Crystal & Symmetry & Functional & Result \\
\hline
GdCrO4 & I4122 & r2SCAN+U shifted to the HSE06 gap & refractive index at 589 nm (across c) 2.51; refractive index at 589 nm (along c) 2.65 \\
Rb4Al2S5 & Pna21 & r2SCAN+rVV10 shifted to the HSE06 gap & refractive index at 589 nm (along a) 1.94; refractive index at 589 nm (along b) 1.93; refractive index at 589 nm (along c) 1.96 \\
CsP2AtO8 & C2/m & r2SCAN shifted to the HSE06 gap & refractive index at 589 nm (at 30° from a) 1.80; refractive index at 589 nm (along b) 1.85; refractive index at 589 nm (at 24° from c) 1.89 \\
NaLi2Np3Se6 & C2/m & r2SCAN shifted to the HSE06 gap & refractive index at 589 nm (at 34° from c) 2.57; refractive index at 589 nm (along b) 3.16; refractive index at 589 nm (at 45° from a) 3.42 \\
KLiThTe3 & Cmcm & r2SCAN+rVV10 shifted to the HSE06 gap & refractive index at 589 nm (along a) 3.10; refractive index at 589 nm (along b) 2.72; refractive index at 589 nm (along c) 2.94 \\
RbK2TaTe4 & I-42m & r2SCAN+rVV10 shifted to the HSE06 gap & refractive index at 589 nm (across c) 2.91; refractive index at 589 nm (along c) 2.87 \\
Sr2Ge2S5 & P21/c & r2SCAN shifted to the HSE06 gap & refractive index at 589 nm (at 8° from c) 2.45; refractive index at 589 nm (along b) 2.48; refractive index at 589 nm (nearly perpendicular to the bc plane) 2.49 \\
Na6SnO5 & I4mm & r2SCAN shifted to the HSE06 gap & refractive index at 589 nm (across c) 1.73; refractive index at 589 nm (along c) 1.71 \\
SrVO3 & Cmcm & r2SCAN+U shifted to the HSE06 gap & refractive index at 589 nm (along a) 1.71; refractive index at 589 nm (along b) 1.87; refractive index at 589 nm (along c) 1.81 \\
C15H11NO & P-1 & r2SCAN+rVV10 shifted to the HSE06 gap & refractive index at 589 nm (at 20° from a) 1.61; refractive index at 589 nm (at 7° from c) 2.06; refractive index at 589 nm (at 26° from b) 2.37 \\
C10H6Br4Cl2HgN2 & P-4b2 & r2SCAN+rVV10 shifted to the HSE06 gap & refractive index at 589 nm (across c) 2.02; refractive index at 589 nm (along c) 1.78 \\
Hg3HfSe2Cl6 & P21/c & r2SCAN+rVV10 shifted to the HSE06 gap & refractive index at 589 nm (nearly perpendicular to the bc plane) 2.20; refractive index at 589 nm (at 8° from c) 2.31; refractive index at 589 nm (along b) 2.33 \\
LiAuF2 & R-3m & r2SCAN shifted to the HSE06 gap & refractive index at 589 nm (across c) 2.67; refractive index at 589 nm (along c) 1.95 \\
NaTlWF6 & P-31c & r2SCAN+U shifted to the HSE06 gap & refractive index at 589 nm (across c) 1.60; refractive index at 589 nm (along c) 1.61 \\
Ba3CuSb2O9 & C2/m & r2SCAN shifted to the HSE06 gap & refractive index at 589 nm (along b) 2.22; refractive index at 589 nm (at 4° from c) 2.23; refractive index at 589 nm (nearly perpendicular to the bc plane) 2.32 \\
Tl3SCl & C2/m & r2SCAN+rVV10 shifted to the HSE06 gap & refractive index at 589 nm (at 21° from c) 3.25; refractive index at 589 nm (along b) 3.41; refractive index at 589 nm (at 13° from a) 3.73 \\